{"compound": "Ba3N3Si", "space_group": "R-3", "method": "TASK", "remark": "doubtful", "directionally averaged hole effective mass (harmonic mean) [mₑ]": 1.248}
{"compound": "AgCNO", "space_group": "R3m", "method": "mBJ", "directionally averaged hole effective mass (harmonic mean) [mₑ]": 1.880}
{"compound": "Ba3Bi2Li2NaSb", "space_group": "Ima2", "method": "PBEsol", "directionally averaged hole effective mass (harmonic mean) [mₑ]": 0.174, "energy per atom referenced to the Amm2 atomic arrangement [meV/atom]": 3.766}
{"compound": "CaBi2ZrO6", "space_group": "R3", "method": "r²SCAN", "remark": "doubtful", "directionally averaged hole effective mass (harmonic mean) [mₑ]": 3.254}
{"compound": "BiLaRb2S2Te2", "space_group": "P2/m", "method": "PBEsol", "directionally averaged hole effective mass (harmonic mean) [mₑ]": 0.947, "Voigt–Reuss–Hill shear modulus [GPa]": 17.80, "aggregate Young's modulus Y (VRH) [GPa]": 44.82, "maximum phonon frequency at Γ (simulation cell) [1/cm]": 208.8, "ν_VRH": 0.259, "polycrystalline longitudinal sound velocity [km/s]": 3.288}
{"compound": "CO2", "space_group": "P42/mnm", "system": "at a pressure of 0.5 GPa", "method": "r²SCAN", "remark": "doubtful", "directionally averaged hole effective mass (harmonic mean) [mₑ]": 2.753}
{"compound": "CaSnTeO6", "space_group": "P312", "system": "+3% uniaxial strain along [1-100], other dimensions held", "method": "PBEsol", "directionally averaged hole effective mass (harmonic mean) [mₑ]": 3.438, "elastic strain energy [meV/atom]": 8.019, "stress along the uniaxial loading direction (positive for tension) [GPa]": 6.653}
{"compound": "ordered LiTe0.75S0.25", "space_group": "P1", "method": "PBEsol", "directionally averaged hole effective mass (harmonic mean) [mₑ]": 0.584, "Voigt–Reuss–Hill shear modulus [GPa]": 11.15, "aggregate Young's modulus Y (VRH) [GPa]": 29.37, "maximum phonon frequency at Γ (simulation cell) [1/cm]": 365.6, "ΔE_mix vs. P-1 LiS and P-1 LiTe [meV/atom]": 24.89, "ν_VRH": 0.317}
{"compound": "Br6CaLi2Mg", "space_group": "R3", "method": "r2SCAN+D3(BJ)", "directionally averaged hole effective mass (harmonic mean) [mₑ]": 1.006}
{"compound": "CsICl6", "space_group": "R-3", "method": "TASK", "directionally averaged hole effective mass (harmonic mean) [mₑ]": 2.363, "median photon energy of the optical transitions [eV]": 5.624}
{"compound": "Cs3RbRhO4", "space_group": "Cm", "method": "PBEsol", "remark": "doubtful", "directionally averaged hole effective mass (harmonic mean) [mₑ]": 2.626}
{"compound": "Cd4S2SeTe", "space_group": "P-4m2", "method": "PBEsol", "remark": "doubtful", "directionally averaged hole effective mass (harmonic mean) [mₑ]": 0.172}
{"compound": "AgBrCl3In", "space_group": "P1", "method": "r2SCAN+D3(BJ)-ATM", "remark": "doubtful", "directionally averaged hole effective mass (harmonic mean) [mₑ]": 1.839}